Calculated properties

[r²SCAN] LiH3F4 (space group R3): unit-cell volume (hexagonal axes) = 343.0 Å³, number of formula units Z = 3
[r²SCAN] Pd12PtBi3 (space group P4/mmm, no. 123): unit-cell volume (16 atoms) = 266.6 Å³, volume per atom = 16.66 Å³